Calculations on Ba2HfPbO6 [P4/mmm] with PBEsol yield a conventional cell volume of 149.9 Å³ and a number of formula units Z of 1.
With PBEsol, we obtain for InLaCa2S4 [No. 10] a cell volume (8 atoms) of 196.2 Å³.
Calculations on Ga4Al2Te3S3 [No. 8] with HSE06+D3 yield a volume of the unit cell of 630.4 Å³ and a number of atoms in the cell of 24.
With r2SCAN, we obtain for FeTi3As2 [No. 11] a conventional cell volume (12 atoms) of 180.6 Å³ and a volume per atom of 15.05 Å³.
With BLYP, we obtain for Ni2WSi3 [No. 26] a unit-cell volume of 165.7 Å³ and a number of atoms in the cell of 12.
With PET-OMAD-S (machine-learned potential), we obtain for SnZn2SiN4 [No. 82] a unit-cell volume of 187.9 Å³ and a number of formula units Z of 2.
With r2SCAN+U, we obtain for FeClF [No. 4] a cell volume (Z = 2) of 97.68 Å³.
With r2SCAN, we obtain for Ge3SnO8 [C2/m] a cell volume (24 atoms) of 240.1 Å³.
With PET-OMAD-S (machine-learned potential), we obtain for SnZn3Cu12 [No. 123] a volume of the unit cell of 196.5 Å³ and a number of atoms in the cell of 16.
With HSE06+D3, we obtain for AlInNa2S4 [No. 82] a cell volume (16 atoms) of 369.6 Å³.
Calculations on MnTa3 [No. 123] with rSCAN yield a unit cell volume of 64.31 Å³, a number of formula units Z of 1 and a volume per atom of 16.08 Å³.
With r2SCAN+rVV10, we obtain for UPTe [No. 139] a unit cell volume (Z = 4) of 288.1 Å³ and a volume per atom of 24.01 Å³.
Calculations on ScOCl [Pmmn] with r2SCAN+rVV10 yield a unit cell volume of 110.4 Å³ and a number of formula units Z of 2.
With MACE-MPA-0+D3(BJ) (machine-learned potential), we obtain for Al6As3Sb2P [Cm] a unit cell volume (24 atoms) of 574.3 Å³.
Calculations on CuBiFr2Cl6 [No. 225] with r2SCAN+rVV10 yield a conventional cell volume of 1146 Å³ and a number of atoms in the cell of 40.
Calculations on EuSmLiS3 [No. 12] with r2SCAN yield a cell volume V of 541.7 Å³ and a number of atoms in the cell of 24.
With r2SCAN, we obtain for NiCr2TiO6 [R3] a unit cell volume (hexagonal axes) of 294.5 Å³ and a number of formula units Z of 3.
Calculations on Al2Au6Cu [No. 69] with r2SCAN yield a cell volume (Z = 4) of 579.6 Å³ and a volume per atom of 16.10 Å³.
Calculations on CoCeCsS3 [No. 63] with r2SCAN+rVV10 yield a unit-cell volume (Z = 4) of 652.3 Å³.
With r2SCAN, we obtain for GaIr5Sc4 [No. 123] a unit cell volume (Z = 1) of 159.9 Å³.
With PET-OMAD-S (machine-learned potential), we obtain for PtCu5 [P4/mmm] a volume of the conventional unit cell (Z = 1) of 72.07 Å³.
Calculations on SnAl2ZnO6 [No. 8] with r2SCAN+rVV10 yield a cell volume (160 atoms) of 1637 Å³.
Calculations on FePtPd3Ni3 [Pmm2] with PBEsol yield a unit cell volume of 102.7 Å³ and a number of atoms in the cell of 8.
With MACE-MPA-0 (machine-learned potential), we obtain for AlInO3 [No. 12] a unit cell volume (Z = 4) of 243.7 Å³.
Calculations on Zr4SiN5 [No. 166] with optPBE-vdW yield a conventional cell volume (hexagonal axes, Z = 3) of 344.3 Å³ and a volume per atom of 11.48 Å³.
Calculations on SrPb2Se3 [C2/m] with r2SCAN yield a cell volume V (Z = 2) of 361.1 Å³.
With r2SCAN-L, we obtain for CaBaS2 [No. 166] a unit cell volume (hexagonal axes) of 328.9 Å³ and a number of formula units Z of 3.
With PBEsol, we obtain for GaFeMnW [No. 111] a conventional cell volume (16 atoms) of 196.3 Å³.
With HISS, we obtain for GaAlY2O6 [No. 14] a unit cell volume of 208.5 Å³ and a number of formula units Z of 2.
Calculations on BaRbBO3 [No. 12] with OFR2 yield a cell volume V (Z = 4) of 388.7 Å³.
With r2SCAN, we obtain for CrVO4-type indium(III) phosphate [No. 63] a volume of the conventional unit cell (24 atoms) of 291.8 Å³.
With HSE06, we obtain for Rb2InBiBr6 [R3] a cell volume V (hexagonal axes, Z = 3) of 1242 Å³ and a volume per atom of 41.41 Å³.